{"formula": "PtSb", "sg": "P2₁/m, No. 11", "xc": "r²SCAN", "width of the hyperbolic region [eV]": 0.00, "average interband dielectric loss factor ε″ over the 800–2500 nm band": 32}
{"formula": "PtCuGa₄", "sg": "P4/mmm, No. 123", "xc": "r²SCAN", "width of the hyperbolic region [eV]": 0.00, "average interband dielectric loss factor ε″ over the 800–2500 nm band": 35}
{"formula": "Y₃Mg₂Zr₂", "sg": "Cmmm, No. 65", "xc": "r²SCAN", "width of the hyperbolic region [eV]": 0.00, "average interband dielectric loss factor ε″ over the 800–2500 nm band": 41}
{"formula": "Sr₃Pd₄Bi₂", "sg": "C2/m, No. 12", "xc": "r2SCAN+rVV10", "width of the hyperbolic region [eV]": 0.36, "average interband dielectric loss factor ε″ over the 800–2500 nm band": 19}
{"formula": "Mg₈GaAl₂", "sg": "Immm, No. 71", "xc": "r²SCAN", "width of the hyperbolic region [eV]": 0.00, "average interband dielectric loss factor ε″ over the 800–2500 nm band": 48}
{"formula": "LaPdCuSn₂", "sg": "P2₁/m, No. 11", "xc": "r²SCAN", "width of the hyperbolic region [eV]": 0.00, "average interband dielectric loss factor ε″ over the 800–2500 nm band": 21}
{"formula": "Zr₃Pd₂Cu", "sg": "P4/mmm, No. 123", "xc": "r²SCAN", "width of the hyperbolic region [eV]": 0.00, "average interband dielectric loss factor ε″ over the 800–2500 nm band": 45}
{"formula": "Nb₄Ge₂CN", "sg": "P3̄m1, No. 164", "xc": "r²SCAN", "width of the hyperbolic region [eV]": 0.00, "average interband dielectric loss factor ε″ over the 800–2500 nm band": 36}
{"formula": "La₄NiPt₂", "sg": "C2/m, No. 12", "xc": "r²SCAN", "width of the hyperbolic region [eV]": 0.00, "average interband dielectric loss factor ε″ over the 800–2500 nm band": 37}
{"formula": "Pt₃Ag₂Au", "sg": "P3̄m1, No. 164", "xc": "r²SCAN", "width of the hyperbolic region [eV]": 0.00, "average interband dielectric loss factor ε″ over the 800–2500 nm band": 30}
{"formula": "MgIn₆Sn₂", "sg": "P3̄m1, No. 164", "xc": "r²SCAN", "width of the hyperbolic region [eV]": 0.00, "average interband dielectric loss factor ε″ over the 800–2500 nm band": 114}
{"formula": "InSn₃", "sg": "I4/mmm, No. 139", "xc": "r²SCAN", "width of the hyperbolic region [eV]": 0.00, "average interband dielectric loss factor ε″ over the 800–2500 nm band": 45}